Calculated properties

compound & symmetry & theory & remark & result & lab value \\
\hline
TaRu2In & Fm-3m & PBEsol & - & frequency of the lowest Γ-point optical mode (negative values denote imaginary frequencies) 139.6 cm^-1; coefficient of linear expansion at 300 K averaged over the three principal axes 6.646 ppm/°C; Grüneisen parameter at 300 K 1.950; molar heat capacity at constant pressure and 300 K 95.56 J/(mol K); third-law entropy at 298.15 K 129.20 J/(mol K) & - \\
Al5Si & Cmmm & r2SCAN & - & energy above hull (E_hull) 96 meV atom⁻¹; cohesive energy (E_coh) 3.68 eV/atom; electronic DOS g(EF) 0.36 per eV per atom; bare electronic specific heat coefficient γ 5.10 mJ/(mol K²); ρ 2.91 g/cm³ & - \\
CoP2O6 & C2/c & r²SCAN+U & - & CV at 50 K 20.7 J/(mol K); CV at 100 K 56.7 J/(mol K); CV at 200 K 109.8 J/(mol K); CV at 298 K 142.2 J/(mol K); CV at 600 K 190.8 J/(mol K); CV at 1000 K 209.7 J/(mol K) & - \\
NiCuGe & P4/nmm & r2SCAN & - & energy above hull (E_hull) 92 meV atom⁻¹; cohesive energy (E_coh) 4.23 eV/atom; electronic DOS g(EF) 0.58 per eV per atom; bare electronic specific heat coefficient γ 4.08 mJ/(mol K²); ρ 8.34 g/cm³ & - \\
K3YOs2O9 & P-3m1 & r2SCAN & - & energy above hull (E_hull) 0.0 meV atom⁻¹; cohesive energy (E_coh) 5.15 eV/atom; electronic DOS g(EF) 0.27 per eV per atom; bare electronic specific heat coefficient γ 9.4 mJ/(mol K²); ρ 6.20 g/cm³; formation enthalpy with spin-orbit coupling -1.922 eV/atom & - \\
Th2Al2Se & R-3m & r²SCAN+rVV10 & - & energy above hull (E_hull) 0.0 meV atom⁻¹; cohesive energy (E_coh) 5.57 eV/atom; electronic DOS g(EF) 0.40 per eV per atom; bare electronic specific heat coefficient γ 4.70 mJ/(mol K²); ρ 8.00 g/cm³; formation enthalpy with spin-orbit coupling -0.994 eV/atom & - \\
Ir10NiAg & I4/mmm & PBEsol+DMFT & - & electronic specific heat coefficient Cel/T 30.23 mJ/(mol K²) & - \\
BaZnTi2N4 & Pc & PET-MAD, harmonic, on a structure that the potential relaxed and DFT didn't & - & MLIP ratio of the top to the bottom of the first phonon gap (1 if gapless) 1.02; zero-point vibrational energy (ZPVE) from a machine-learning interatomic potential 65.8 meV atom⁻¹; MLIP vibrational entropy S_vib at 298 K 166.4 J/(mol K) & - \\
LaNiGa5 & P4/mmm & PBEsol+DMFT & - & electronic specific heat coefficient Cel/T 6.783 mJ/(mol K²) & - \\
zeta-V2O5 & C2/m & r2SCAN & - & CV at 50 K 16.8 J/(mol K); CV at 100 K 49.7 J/(mol K); CV at 200 K 98.0 J/(mol K); CV at 298 K 124.6 J/(mol K); CV at 600 K 156.8 J/(mol K); CV at 1000 K 167.3 J/(mol K) & V2O5 (Pmmn): heat capacity 127.7 J/(mol K) (298 K) \\
La4RuAu & Cmmm & PBEsol+DMFT & - & electronic specific heat coefficient Cel/T 13.548 mJ/(mol K²) & - \\
MoMnCo6 & P-6m2 & PBEsol+DMFT & - & electronic specific heat coefficient Cel/T 76.776 mJ/(mol K²) & - \\
Pd8ZnAl2 & C2/m & r2SCAN & - & energy above hull (E_hull) 27 meV atom⁻¹; cohesive energy (E_coh) 4.35 eV/atom; electronic DOS g(EF) 0.34 per eV per atom; bare electronic specific heat coefficient γ 8.8 mJ/(mol K²); ρ 10.08 g/cm³ & - \\
V6Sn2O & Fm-3m & PBEsol+DMFT & - & electronic specific heat coefficient Cel/T 53.640 mJ/(mol K²) & - \\
Hf3V3C5N & P4/mmm & PBEsol+DMFT & - & electronic specific heat coefficient Cel/T 32.30 mJ/(mol K²) & - \\
MgP2N4 & R-3 & r²SCAN, quasi-harmonic to first order, at constant pressure, with the electrons' part, if any & - & constant-pressure heat capacity Cp at 300 K computed with the r2SCAN functional 98.7 J/(mol K) & - \\
Cu3Sn4 & C2/m & r2SCAN & - & energy above hull (E_hull) 78 meV atom⁻¹; cohesive energy (E_coh) 3.45 eV/atom; electronic DOS g(EF) 0.33 per eV per atom; bare electronic specific heat coefficient γ 5.46 mJ/(mol K²); ρ 8.02 g/cm³; formation enthalpy with spin-orbit coupling 0.081 eV/atom & - \\
Ag9In4 co-doped with Pt (7 of 36 Ag sites) and Al (3 of 16 In sites) & - & r2SCAN & it fails the test of stability & volume change relative to the constituent elements -5.24 %; ΔfH -0.197 eV/atom; energy relative to competing phases 0.093 eV/atom & - \\
VCr2Rh5 & I4/mmm & PBEsol+DMFT & - & electronic specific heat coefficient Cel/T 59.472 mJ/(mol K²) & - \\
Dy3PdIn5 & P-62m & PBEsol+DMFT & - & electronic specific heat coefficient Cel/T 7.884 mJ/(mol K²) & - \\
Ca3Mn2Si4O14 & C2/c & r²SCAN+U & - & CV at 50 K 46 J/(mol K); CV at 100 K 150 J/(mol K); CV at 200 K 301 J/(mol K); CV at 298 K 391 J/(mol K); CV at 600 K 506 J/(mol K); CV at 1000 K 547 J/(mol K) & - \\
SrCaZnP2 & Cmc2_1 & r2SCAN & - & CV at 50 K 31.0 J/(mol K); CV at 100 K 73.0 J/(mol K); CV at 200 K 106.5 J/(mol K); CV at 298 K 116.0 J/(mol K); CV at 600 K 122.5 J/(mol K); CV at 1000 K 124.0 J/(mol K) & - \\
Co5Cu2 & R-3m & PBEsol+DMFT & - & electronic specific heat coefficient Cel/T 81.62 mJ/(mol K²) & - \\
NaMn2S4 & P2/m & r2SCAN & - & energy above hull (E_hull) 19 meV atom⁻¹; cohesive energy (E_coh) 3.74 eV/atom; electronic DOS g(EF) 0.46 per eV per atom; bare electronic specific heat coefficient γ 7.56 mJ/(mol K²); ρ 3.10 g/cm³ & - \\